DFT results

- Ti3AlC (Pm-3m): BEEF-vdW unit cell volume (Z = 1) 72.90 Å³
- Sn2Ge3Si3 (Pm): PET-OMAD-S (machine-learned potential) volume of the conventional unit cell 193.4 Å³, number of formula units Z 1, volume per atom 24.18 Å³
- LaBi3O6 (P1): r2SCAN+rVV10 cell volume 523.2 Å³, number of atoms in the cell 30
- RbTeSeO6 (Imma): PBE unit-cell volume 523.8 Å³, number of atoms in the cell 36, volume per atom 14.55 Å³